PBEsol run on Ta2MnFe3 (P63/mmc) (remark: the magnetic order is undecided) finished: largest atomic moment = 0.94 μB, magnetisation = 0.00 T, size of the spin polarisation at Fermi level = 0.00 %
r2SCAN+U run on Rb2KNpF8 (I-4m2) finished: electrons per atom (filled shells, Np 5f) = 3.3, band centre from the valence band top (filled shells, Np 5f) = -1.35 eV, electrons per atom (filled shells, F 2p) = 5.5, band centre from the valence band top (filled shells, F 2p) = -2.24 eV
r²SCAN run on YbPdAl (Pnma) finished: bulk modulus = 88 GPa
r2SCAN+rVV10 run on PrNpO2I2 (P4mm) finished: electron density of states mass = 7.4 m_e, effective density of conduction states at 300 K = 5.1e+20 per cm³, distance to the next conduction band of its spin = 0.01 eV, hole mass = 24 m_e, hole density of states mass = 18 m_e, effective density of valence states at 300 K = 2e+21 per cm³
r2SCAN+rVV10 run on Pr2Bi (I4/mmm) finished: absorption of a small sphere in water (400 to 700 nm) = 16 μm²/μm³, absorption of a small sphere in water (700 to 1350 nm) = 7.6 μm²/μm³
r2SCAN+rVV10 run on face-centered cubic Au(100)/trigonal SrZn2P2(0001) stack finished: shortest distance across = 2.53 Å, interface dipole = 0.84 eV
r²SCAN run on La3ON2 (Immm) finished: shear modulus = 70.0 GPa, Young's modulus = 178 GPa, Poisson ratio = 0.27, density = 7.06 g/cm³, hydrostatic bulk modulus = 132 GPa, universal anisotropy index = 0.04
r²SCAN run on V3Ni12Al (P4/mmm) finished: mean Bader basin volume (V) = 9.1 Å³, mean Bader basin volume (Ni) = 11.9 Å³, mean Bader basin volume (Al) = 5.2 Å³
r²SCAN run on Mg4Ag3In (P4/mmm) finished: states at the Fermi level = 0.27 per eV per atom
HSE06 run on CuGaOS (P2_1/c), H_i finished: transition level above valence band (+1/-1) = 0.78 eV, transition level below conduction band (+1/-1) = 0.55 eV
r2SCAN+rVV10 run on C9H4ClNO4 (P21/c) finished: field gradient Vzz (N) = -1.69 ×10²¹ V/m², field gradient's asymmetry (N) = 0.42, quadrupole coupling size (N) = 0.834 MHz, highest NQR line (N) = 0.714 MHz, field gradient Vzz (Cl) = 36.7 ×10²¹ V/m², field gradient's asymmetry (Cl) = 0.23
r²SCAN run on Pb4SiO4Br4 (P2_1/c) finished: nearest neighbours (Si–O) = 1.63 Å, nearest neighbours (Pb–O) = 2.30 Å, nearest neighbours (Pb–Br) = 2.97 Å
r²SCAN run on Na2AgP (Cmcm) finished: binding energy of a hydrogen-like donor = 25.8 meV, orbital radius of a hydrogen-like donor = 17.7 Å, static permittivity that screens a point charge = 15.8
r2SCAN shifted to the HSE06 gap run on YHPo (P-6m2) finished: theoretical onset above band gap = 0.17 eV, onset of direct absorption at 10 per μm = 2.77 eV, direct absorption at 589 nm = 0.00 per μm, efficiency of an ideal solar cell 0.5 μm thick by direct absorption = 16.8 %
r2SCAN+rVV10 run on Cu2Se (C2/m) finished: layer thickness between outermost nuclei = 3.95 Å, layer spacing in the crystal = 6.79 Å, shortest contact between layers = 3.50 Å
r²SCAN run on RhAl2 (P-62m), Pd_Rh (site 1 of 2), dopant: Pd, 16.7% finished: lattice constant a = 7.117 Å, lattice constant c = 2.947 Å, mean distance from the doped site to its 11 nearest neighbours = 2.653 Å, change in volume per atom = 0.761 %
r2SCAN + SOC run on NaCd2GaS4 (I-42m) finished: r2SCAN gap with the coupling = 2.21 eV
r2SCAN with HSE06 band edges run on SrNiF6 (R-3m), Na_Sr, at the defect's most favorable μ limit (remark: further charges may be stable) finished: formation energy with Fermi level in mid gap = 1.63 eV
r2SCAN+rVV10 with HSE06 band edges run on cubic CoAl(100) contact on B1 MgO(100) (remark: this method failed a lab check: a barrier's change between two metals on one substrate) finished: electron barrier = 2.29 eV, hole barrier = 4.40 eV
r²SCAN run on SrCa2LaCu (P4/mmm) finished: absorption of a small sphere in water (400 to 700 nm) = 47 μm²/μm³, absorption of a small sphere in water (700 to 1350 nm) = 6.4 μm²/μm³
PBEsol run on Mg2CdTeSe2 (P2_1) finished: static dielectric constant = 8.6
a dielectric-dependent hybrid + SOC run on PbZrxHf1−xO3 (x = 0.25)/SrxPb1−xSnO3 (x = 0.5) heterostructure grown on Sr0.5Pb0.5SnO3(001) finished: hole barrier from the first layer into the second = 0.382 eV, theoretical first layer's gap = 3.474 eV, theoretical second layer's gap = 3.290 eV
r²SCAN run on SrRhN (P4_2/mmc) finished: formation energy = -0.66 eV per atom
HSE03 run on BaHOAt (C2/m) finished: bulk modulus = 17 GPa